Simulation summary

Ru2GeSi (Pmn2_1); PBE; volume of the conventional unit cell 114.7 Å³; number of formula units Z 2
PdAu2Se (Cmcm); r²SCAN; unit cell volume 296.2 Å³; number of formula units Z 4
CaCoGa3 (C2/m); r²SCAN; conventional cell volume 351.4 Å³; number of atoms in the cell 20
HfMoN2 (P4/mmm); PET-OMAD-S (machine-learned potential); cell volume V (Z = 1) 42.39 Å³
ordered Ta1.5Nb0.5Ru (Pm); r²SCAN; conventional cell volume 98.94 Å³; number of atoms in the cell 6
SrCaYAgSe4 (P2/m); MACE-MPA-0 (machine-learned potential); volume of the unit cell 214.4 Å³; number of atoms in the cell 8
Na2BaNpF8 (I-4m2); r²SCAN; volume of the unit cell 371.3 Å³; number of formula units Z 2
AsTeS2 (P1); r²SCAN; volume of the unit cell 266.7 Å³; number of formula units Z 2
NiFe (C2/m); MACE-MPA-0 (machine-learned potential); unit cell volume (Z = 4) 91.44 Å³; volume per atom 11.43 Å³
AgCoF4 (C2/m); r2SCAN+U; volume of the unit cell 325.2 Å³; number of formula units Z 4
Er2CdS4 (Fd-3m); r²SCAN; cell volume V 1385 Å³; number of formula units Z 8
CsInHgSe2 (Cmme); MACE-MPA-0 (machine-learned potential); unit cell volume (20 atoms) 794.1 Å³